DFT results

## BaMgGa in Pnma
r2SCAN results
ħω_p (intraband, unscreened): 2.84 eV
minimum unscreened plasma energy over polarizations: 2.46 eV
lowest plasmon excitation energy: 10.38 eV
solar-weighted absorptance of an optically thick sample: 46 %
fraction of daylight transmitted by a 10-nm-thick film: 26 %
bandwidth of hyperbolic dispersion: 0.00 eV

## Y₃Ru₂Tl in P4/mmm
r2SCAN results
ħω_p (intraband, unscreened): 5.29 eV
lowest plasmon excitation energy: 11.31 eV
LSPR quality factor −ε′/ε″ (λ = 633 nm): 0.11
solar-weighted absorptance of an optically thick sample: 42 %
fraction of daylight transmitted by a 10-nm-thick film: 32 %
bandwidth of hyperbolic dispersion: 0.00 eV

## Zr₂Ni₂₁B₆ in Fm3̄m
r2SCAN results
ħω_p (intraband, unscreened): 3.00 eV
lowest plasmon excitation energy: 18.09 eV
LSPR quality factor −ε′/ε″ (λ = 633 nm): 0.03
solar-weighted absorptance of an optically thick sample: 40 %
fraction of daylight transmitted by a 10-nm-thick film: 23 %
absorptive part ε_2 of the interband dielectric function averaged from 800 to 2500 nm: 47

## La₃Pt₂In₃ in P6̄2m
r2SCAN results
ħω_p (intraband, unscreened): 3.26 eV
minimum unscreened plasma energy over polarizations: 2.59 eV
lowest plasmon excitation energy: 12.16 eV
LSPR quality factor −ε′/ε″ (λ = 633 nm): 0.51
solar-weighted absorptance of an optically thick sample: 40 %
fraction of daylight transmitted by a 10-nm-thick film: 34 %